First-principles data

- Sc₃N₂S (space group P6₃/mmc): DFT-r2SCAN unit cell volume 159.7 Å³, number of atoms in the cell 12
- wurtzite BeS (space group P63mc): DFT-HSE06 volume of the unit cell (4 atoms) 57.24 Å³
- Ti8FeCoRh2 (space group I4/mmm): SevenNet-0 (machine-learned potential) volume of the unit cell 360.4 Å³, number of formula units Z 2
- Ga₆NP₅ (space group C222): DFT-PBEsol cell volume V 448.6 Å³, number of atoms in the cell 24
- Bi₃SbBrCl₃ (space group C2/m): r2SCAN+rVV10 cell volume V (32 atoms) 1019 Å³
- CoPtNi (space group P3m1): MACE-MPA-0 (machine-learned potential) cell volume (3 atoms) 38.86 Å³, volume per atom 12.95 Å³
- half-Heusler TiRhSb (space group F4̄3m): DFT-r2SCAN cell volume V (12 atoms) 227.5 Å³, volume per atom 18.96 Å³
- CoCu (space group P6₃/mmc): EAM (force field) volume of the unit cell (4 atoms) 46.17 Å³, volume per atom 11.54 Å³